Calculated properties

- Sr2AuZn2 (space group No. 38): r²SCAN energy above hull 69 meV/atom, cohesive energy 2.40 eV/atom, states at Fermi level 0.68 per eV per atom, unenhanced Sommerfeld coefficient 8.00 mJ/(mol K²), density 6.25 g/cm³, formation energy with spin-orbit coupling -0.413 eV/atom
- ZrNiZn2 (space group No. 63): r²SCAN energy above hull 23 meV/atom, cohesive energy 3.68 eV/atom, states at Fermi level 0.60 per eV per atom, unenhanced Sommerfeld coefficient 5.64 mJ/(mol K²), density 7.75 g/cm³
- ZrRh6Ge3P (space group No. 187): r²SCAN energy above hull 32 meV/atom, cohesive energy 5.59 eV/atom, states at Fermi level 0.45 per eV per atom, unenhanced Sommerfeld coefficient 11.7 mJ/(mol K²), density 9.83 g/cm³
- CaTe2 (space group No. 140): r²SCAN lowest optical phonon at the zone centre (negative if imaginary) 48.35 cm⁻¹, heat capacity at constant pressure at 300 K 75.00 J/(mol K), entropy at 298.15 K 131.70 J/(mol K)
- SrCaAg4In2 (space group No. 166): r²SCAN energy above hull 63 meV/atom, cohesive energy 2.81 eV/atom, states at Fermi level 0.41 per eV per atom, unenhanced Sommerfeld coefficient 7.68 mJ/(mol K²), density 6.78 g/cm³
- Mg6Y3ScCo4 (space group No. 8): PBEsol+DMFT electronic heat capacity coefficient γ 34.75 mJ/(mol K²)
- La3GaO (space group No. 12): r2SCAN+rVV10 energy above hull 69 meV/atom, cohesive energy 5.20 eV/atom, states at Fermi level 0.42 per eV per atom, unenhanced Sommerfeld coefficient 4.95 mJ/(mol K²), density 5.75 g/cm³
- Ti6MoCo (space group No. 139): r²SCAN energy above hull 64 meV/atom, cohesive energy 4.88 eV/atom, states at Fermi level 1.02 per eV per atom, unenhanced Sommerfeld coefficient 19.20 mJ/(mol K²), density 5.73 g/cm³